When CdRh$_5$ (P4/mmm) (under uniaxial strain of +2.4% in the [110] direction, other dimensions fixed) is calculated with r²SCAN, the frequency of the lowest Γ-point optical mode (negative values denote imaginary frequencies) is 75.14 cm-1.
When Al$_2$In$_5$As$_5$Sb$_2$ (R3m) is calculated with r²SCAN, the frequency of the lowest Γ-point optical mode (negative values denote imaginary frequencies) is 24.77 cm-1, the average lattice thermal conductivity at 300 K is 11.02 W m-1 K-1, the κ$_L$ (⊥ c, 300 K) is 12.92 W m-1 K-1, the lattice thermal conductivity in the c direction at 300 K is 7.223 W m-1 K-1 and the κ$_l$,avg (300 K, no isotope scattering) is 11.06 W m-1 K-1.
We ran PET-OMat-S (machine-learned potential) on Co$_2$Nb (Immm) and found that its frequency of the lowest Γ-point optical mode (negative values denote imaginary frequencies) is 144.7 cm-1.
When VTaCN (P6$_3$mc) is calculated with MACE-MPA-0 (machine-learned potential), the frequency of the lowest Γ-point optical mode (negative values denote imaginary frequencies) is 46.36 cm-1.
When Cs2PbH4 (I4/mmm) is calculated with PET-MAD-S 1.6+D3(BJ) (machine-learned potential), the frequency of the lowest Γ-point optical mode (negative values denote imaginary frequencies) is -857.2 cm-1.
We ran GGA-PBEsol on PbIr$_2$Sc (Fm$\bar{3}$m) and found that its frequency of the lowest Γ-point optical mode (negative values denote imaginary frequencies) is 83.14 cm-1.
We ran GGA-PBEsol on Al$_2$Y (P6/mmm) (-1% (0001) biaxial strain) and found that its frequency of the lowest Γ-point optical mode (negative values denote imaginary frequencies) is 150.3 cm-1.
We ran HSE on MgLa2O4 (Imma) and found that its frequency of the lowest Γ-point optical mode (negative values denote imaginary frequencies) is -153.8 cm-1.
We ran PET-MAD-S 1.6 (machine-learned potential) on GaMoHf (Imma) and found that its frequency of the lowest Γ-point optical mode (negative values denote imaginary frequencies) is 95.96 cm-1.
We ran GGA-PBEsol on ordered Sn$_{0.5}$Ge$_{0.25}$Si$_{0.25}$O$_2$ (C2/m) and found that its frequency of the lowest Γ-point optical mode (negative values denote imaginary frequencies) is 121.0 cm-1, its average ε$_∞$ is 4.407, its average lattice thermal conductivity at 300 K is 23.23 W m-1 K-1, its κ$_l$,avg (300 K, no isotope scattering) is 23.95 W m-1 K-1 and its polarization-averaged long-wavelength refractive index is 2.099.
We ran r²SCAN on Al$_2$InN$_3$ (Cc) (at the lattice parameters of GaAl$_2$N$_3$) and found that its frequency of the lowest Γ-point optical mode (negative values denote imaginary frequencies) is 116.1 cm-1, its average ε$_∞$ is 4.869 and its polarization-averaged long-wavelength refractive index is 2.207.
We ran GGA-PBEsol on In$_3$Y$_6$PN$_2$ (C2/m) and found that its frequency of the lowest Γ-point optical mode (negative values denote imaginary frequencies) is 54.76 cm-1.
When MgRbSbI$_6$ (P312) (at a pressure of 6 GPa) is calculated with r²SCAN, the frequency of the lowest Γ-point optical mode (negative values denote imaginary frequencies) is -34.52 cm-1, the average ε$_∞$ is 5.199, the polarization-averaged long-wavelength refractive index is 2.280 and the birefringence Δn (n$_e$ − n$_o$) is -0.114.
When FeN$_4$ (P$\bar{1}$) is calculated with GGA-PBEsol, the frequency of the lowest Γ-point optical mode (negative values denote imaginary frequencies) is 346.1 cm-1.
When ordered Rb$_{0.5}$Na$_{0.25}$K$_{0.25}$H (Cmmm) is calculated with r²SCAN, the frequency of the lowest Γ-point optical mode (negative values denote imaginary frequencies) is -86.40 cm-1.
When Ru$_3$Nb$_2$Mg (P4/mmm) is calculated with PET-OMat-S (machine-learned potential), the frequency of the lowest Γ-point optical mode (negative values denote imaginary frequencies) is 89.50 cm-1.